Calculated properties

When BaGa3Al4 (P4/mmm) is calculated with r2SCAN, the electrons per atom (filled shells, Ba 5p) is 5.9, the band centre from the Fermi level (filled shells, Ba 5p) is -13.87 eV, the electrons per atom (filled shells, Ga 4s) is 1.1, the band centre from the Fermi level (filled shells, Ga 4s) is -7.10 eV, the electrons per atom (filled shells, Ga 4p) is 2.6 and the band centre from the Fermi level (filled shells, Ga 4p) is -3.38 eV.
We ran SCAN+rVV10 on MoPt2Al (P4/mmm) and found that its formation energy is -0.79 eV per atom.
When Sb-121 Moessbauer spectrometry of LaRh2Sb2 (P4/nmm) is calculated with r2SCAN, the mean isomer shift against InSb is 1.76 mm/s.
When hexagonal diamond Sn (P63/mmc) is calculated with HSE06, the density of states within about 0.2 eV of the Fermi level is 0.013 states/eV per atom.
We ran r2SCAN on the La3Cu4P4O2 (001) surface (I4/mmm) (P termination above La) and found that its work function is 4.25 eV.
We ran GLLB-SC on KTaO3 (Pm-3m) (-2% uniaxial strain along [111]) and found that its theoretical band gap is 4.40 eV. In the lab, unstrained KTaO3 (perovskite, Pm-3m) shows a band gap of 3.6 eV.
We ran r2SCAN on Y6PdSe2S3 (C2/m) and found that its mean Bader basin volume (Y) is 15.6 Å³, its mean Bader basin volume (Pd) is 32.9 Å³, its mean Bader basin volume (Se) is 30.9 Å³ and its mean Bader basin volume (S) is 27.7 Å³.
We ran r2SCAN on Ag3In4 (P-3) and found that its resistivity times mean free path along worst axis is 19.3 ×10⁻¹⁶ Ω m².